* YFe2Co2 (I4/mmm): r2SCAN meta-GGA local magnetic moment on Y -0.26 Bohr magnetons, local magnetic moment on Fe 2.81 Bohr magnetons, local magnetic moment on Co 1.60 Bohr magnetons
* BeILa₂Ni (P6̄m2): r2SCAN+rVV10 local magnetic moment on Ni 0.08 Bohr magnetons
* MnCrAsO6 (P42nm): r2SCAN+U local magnetic moment on Mn 2.50 Bohr magnetons, local magnetic moment on Cr -2.34 Bohr magnetons
* RbTl2MnI6 (P1): r2SCAN+U+rVV10 local magnetic moment on Mn 4.54 Bohr magnetons
* Ag₂Br₈CsRe (P1̄): r2SCAN+rVV10 local magnetic moment on Re 1.81 Bohr magnetons
* Br₄Cs₂CuI₂ (I4/mmm): r2SCAN+rVV10 local magnetic moment on Cu 0.44 Bohr magnetons, local magnetic moment on Br 0.10 Bohr magnetons
* Br₆KPuZn (P3̄1c): r2SCAN+U local magnetic moment on Pu 4.81 Bohr magnetons
* Br₆CsRb₂U (P2₁/c): r2SCAN+U local magnetic moment on U 2.79 Bohr magnetons
* Ag₂Ba₂Ca₃ (C2/m): r2SCAN meta-GGA local magnetic moment on Ba 0.04 Bohr magnetons
* BaMn2Al9 (P6/mmm): r2SCAN meta-GGA local magnetic moment on Ba -0.04 Bohr magnetons, local magnetic moment on Mn 1.96 Bohr magnetons
* CsPuS₄V (P2₁/m): r2SCAN+rVV10 local magnetic moment on Pu 4.76 Bohr magnetons, local magnetic moment on V 0.89 Bohr magnetons
* CoIrSnTi (F4̄3m): r2SCAN meta-GGA local magnetic moment on Ti 0.13 Bohr magnetons, local magnetic moment on Co 1.71 Bohr magnetons, local magnetic moment on Ir 0.21 Bohr magnetons